Calculated properties

| Formula | Space group | System | Theory | Remark | Result |
|---|---|---|---|---|---|
| Sn2P2Se6 | P21/c | S on Se's site, site 4e at 0.1 0.19 0.94 | r2SCAN+rVV10 with HSE06 band edges | further charges may be stable | transition level ε(2−/0) measured from the VBM 1.63 eV; transition level ε(2−/0) measured down from the CBM 0.08 eV |
| a-La$_{2}$O$_{3}$ | - | Gd on the La site (Gd$_{\mathrm{La}}$), mean of the individual site values | HSE06 hybrid DFT | this method failed its lab check; a learned potential made the glass | transition level ε(0/+) measured from the VBM 0.64 eV; transition level ε(0/+) measured down from the CBM 4.11 eV |
| ordered Ge$_{0.3125}$Si$_{0.6875}$ | Cm, No. 8 | In on the Ge site (In$_{\mathrm{Ge}}$), 2a site at (0.87, 0, 0.06) | r2SCAN with HSE06 band edges | - | transition level ε(−/0) measured from the VBM 0.13 eV; transition level ε(−/0) measured down from the CBM 0.92 eV |
| ZnBeSe$_{2}$ (zinc beryllium selenide) | I$\bar{4}$2d, No. 122 | Be vacancy (V$_{\mathrm{Be}}$) | r2SCAN with HSE06 band edges | further charges may be stable | transition level ε(2−/−) measured from the VBM 1.35 eV; transition level ε(2−/−) measured down from the CBM 2.26 eV |
| chalcopyrite CdSnAs$_{2}$ | - | Al on the Sn site (Al$_{\mathrm{Sn}}$) | HSE06 hybrid DFT | - | transition level ε(−/0) measured from the VBM 0.02 eV; transition level ε(−/0) measured down from the CBM 0.26 eV |
| SrNiF$_{6}$ (strontium nickel fluoride) | R$\bar{3}$m, No. 166 | Y on the Sr site (Y$_{\mathrm{Sr}}$) | r2SCAN with HSE06 band edges | further charges may be stable | transition level ε(0/+) measured from the VBM 2.24 eV; transition level ε(0/+) measured down from the CBM 1.69 eV |
| Ag$_{4}$HgGe$_{2}$S$_{7}$ | Cc, No. 9 | La on the Hg site (La$_{\mathrm{Hg}}$) | DD-RSH-CAM | - | transition level ε(−/+) measured from the VBM 1.92 eV; transition level ε(−/+) measured down from the CBM 0.12 eV |
| β-Ga2O3 | C2/m | Ca on Ga's site next to In on Ga's site | HSE06 hybrid DFT | - | transition level ε(0/+) measured from the VBM 0.47 eV; transition level ε(0/+) measured down from the CBM 3.72 eV; transition level ε(−/0) measured from the VBM 0.78 eV; transition level ε(−/0) measured down from the CBM 3.41 eV |
| monoclinic LaTaO$_{4}$ | - | Ta vacancy (V$_{\mathrm{Ta}}$) | HSE06 hybrid DFT | - | transition level ε(3−/−) measured from the VBM 2.24 eV; transition level ε(3−/−) measured down from the CBM 2.79 eV; transition level ε(5−/3−) measured from the VBM 2.32 eV; transition level ε(5−/3−) measured down from the CBM 2.71 eV |
| ordered Mg$_{0.5}$Zn$_{0.5}$Se$_{0.5}$S$_{0.5}$ | P3m1, No. 156 | S vacancy (V$_{\mathrm{S}}$) | HSE06 hybrid DFT | further charges may be stable | transition level ε(0/2+) measured from the VBM 2.09 eV; transition level ε(0/2+) measured down from the CBM 0.77 eV |
| MgZrN$_{2}$ (magnesium zirconium nitride) | R$\bar{3}$m, No. 166 | O on the N site (O$_{\mathrm{N}}$) | HSE06 hybrid DFT | further charges may be stable | transition level ε(0/+) measured from the VBM 2.04 eV; transition level ε(0/+) measured down from the CBM 0.00 eV |
| amorphous HfO2 | - | interstitial C, mean over sites | r2SCAN meta-GGA | the same calculation in HSE06 failed its lab check; a learned potential made the glass | transition level ε(3−/2−) measured from the VBM 3.57 eV; transition level ε(4−/3−) measured from the VBM 2.87 eV; transition level ε(2+/4+) measured from the VBM 2.04 eV; transition level ε(0/2+) measured from the VBM 2.90 eV; transition level ε(−/+) measured from the VBM 2.87 eV; transition level ε(2−/0) measured from the VBM 2.78 eV |
| Hf$_{2}$N$_{2}$S | P$\bar{3}$m1, No. 164 | Fe on the Hf site (Fe$_{\mathrm{Hf}}$) | HSE06 hybrid DFT | further charges may be stable | transition level ε(2−/−) measured from the VBM 1.35 eV; transition level ε(2−/−) measured down from the CBM 0.41 eV |
| zinc-blende InP | F$\bar{4}$3m, No. 216 | pair made of P on the In site and P on the In site (P$_{\mathrm{In}}$–P$_{\mathrm{In}}$) | HSE06 hybrid DFT | - | transition level ε(0/2+) measured from the VBM 1.13 eV; transition level ε(0/2+) measured down from the CBM 0.22 eV; transition level ε(2−/0) measured from the VBM 1.29 eV; transition level ε(2−/0) measured down from the CBM 0.06 eV |
| SrS$_{3}$ (strontium sulfide) | P$\bar{4}$2$_{1}$m, No. 113 | interstitial H atom (H$_{\mathrm{i}}$) | HSE06 hybrid DFT | further charges may be stable | transition level ε(−/+) measured from the VBM 1.15 eV; transition level ε(−/+) measured down from the CBM 1.44 eV |
| 2H-WS2 | P63/mmc | Mo on W's site next to a vacancy of W | r2SCAN meta-GGA | Mo_W–v_W(-3) may not be converged | transition level ε(3−/2−) measured from the VBM 1.15 eV |